First-principles data

MgP<sub>2</sub>Zn<sub>2</sub> (Pmn2<sub>1</sub>, orthorhombic) by DFT (r2SCAN) -> unit cell volume (Z = 2) 195.2 Å³, volume per atom 19.52 Å³
Cl<sub>4</sub>Cu<sub>2</sub>F<sub>2</sub>Hf (Fmmm, orthorhombic) by DFT (r2SCAN) -> volume of the unit cell 873.0 Å³, number of formula units Z 4, volume per atom 24.25 Å³
AgCs<sub>2</sub>Sb (Cmcm, orthorhombic) by Hartree-Fock -> volume of the conventional unit cell 817.9 Å³, number of formula units Z 4
FeV<sub>4</sub>W<sub>3</sub> (Im-3m, cubic) by hybrid DFT (HSE06) -> unit cell volume 218.8 Å³, number of formula units Z 2
Mo2VS6 (C2/m) by rev-vdW-DF2 -> volume of the conventional unit cell (Z = 2) 322.4 Å³
CsMn<sub>3</sub>Sb<sub>3</sub>Zn (Pma2, orthorhombic) by DFT (r2SCAN) -> unit-cell volume 455.2 Å³, number of formula units Z 2, volume per atom 28.45 Å³
TiMo5 (Cmmm) by hybrid DFT (HSE06) -> unit cell volume (Z = 2) 184.5 Å³, volume per atom 15.38 Å³
MnNi<sub>4</sub>Pd<sub>2</sub>Pt (P4/mmm, tetragonal) by OFR2 -> volume of the unit cell 100.2 Å³, number of atoms in the cell 8, volume per atom 12.53 Å³
rocksalt CdS (Fm-3m, cubic) by revPBE -> volume of the conventional unit cell 168.8 Å³, number of formula units Z 4
AlGaP<sub>2</sub> (R3m, rhombohedral) by DFT (PBEsol) -> unit cell volume (hexagonal axes) 486.9 Å³, number of atoms in the cell 24, volume per atom 20.29 Å³
PdCu2Sn2 (P-6m2) by DFT (r2SCAN) -> unit cell volume 89.93 Å³, number of atoms in the cell 5
GeNi<sub>2</sub>Zn (Fm-3m, cubic) by DFT (PBEsol) -> cell volume V (Z = 4) 187.9 Å³
GePt<sub>4</sub>SiZn<sub>2</sub> (Pm, monoclinic) by MACE-MPA-0 (machine-learned potential) -> cell volume (8 atoms) 130.7 Å³
S<sub>2</sub>Ta (P6<sub>3</sub>mc, hexagonal) by vdW-DF3-opt2 -> unit cell volume 228.5 Å³, number of formula units Z 4
AlRu<sub>2</sub>Ti (P4/mmm, tetragonal) by DFT (PBEsol) -> unit-cell volume 55.25 Å³, number of formula units Z 1
RbScH4 (I-4m2) by DFT (PBEsol) -> cell volume 187.4 Å³, number of atoms in the cell 12